Crystal; Space group; Functional; Result
NiLaP; P63/mmc; r²SCAN; "constant-volume heat capacity at 50 K 21.9 J/(mol K); constant-volume heat capacity at 100 K 46.8 J/(mol K); constant-volume heat capacity at 200 K 64.8 J/(mol K); constant-volume heat capacity at 298 K 69.9 J/(mol K); constant-volume heat capacity at 600 K 73.5 J/(mol K); constant-volume heat capacity at 1000 K 74.4 J/(mol K)"
ThCr2Si2-type Co2SrSi2; -; r²SCAN; "bulk modulus K at room temperature 66 GPa; Cp at room temperature 112.0 J/(mol K); specific heat (300 K) 0.427 J/g·K; electronic specific heat Cel 1.5 J/(mol K)"